Simulation summary

Crystal, Symmetry, Case, Functional, Remark, Result
AgSbSn(110) surface, F-43m, 7.1 Å slab, LAK, doubtful: it includes the strain energy of another functional's geometry, surface formation energy 0.29 J/m^2
Ca2Pd3Sn2, R3m, -, r²SCAN, -, Fermi-level density of states g(EF) in the presence of SOC 0.58 per eV per atom